| compound | space group | method | result |
|---|---|---|---|
| FeMg3O4 | #12 | r2SCAN+U | electron occupation of the 3d subshell per iron atom 6.2; normalized first moment of the occupied Fe 3d projected density of states about the VBM -3.38 eV; electron occupation of the 2p subshell per oxygen atom 5.5; normalized first moment of the occupied O 2p projected density of states about the VBM -3.90 eV |
| Zn7Ni5Sr | #44 | DFT-r2SCAN | ρλ along the worst axis 31.0 ×10⁻¹⁶ Ω m² |